## monoclinic As1 Bi1 Sr2 Zn1 (P2₁/m, no. 11)
r²SCAN+rVV10 results
rms atomic displacement of strontium per Cartesian direction at 0 K: 0.048 angstrom
rms atomic displacement of zinc per Cartesian direction at 0 K: 0.051 angstrom
rms atomic displacement of bismuth per Cartesian direction at 0 K: 0.038 angstrom
rms atomic displacement of arsenic per Cartesian direction at 0 K: 0.045 angstrom